| Crystal | Symmetry | Functional | Result |
|---|---|---|---|
| tetragonal Sc-Hf-Cu-Zn compound ScHfCuZn | P4mm | PBEsol | conventional cell volume (4 atoms) 68.19 Å³ |
| hexagonal yttrium nickel silicide (YNiSi) | P63/mmc | r2SCAN | conventional cell volume (6 atoms) 108.9 Å³ |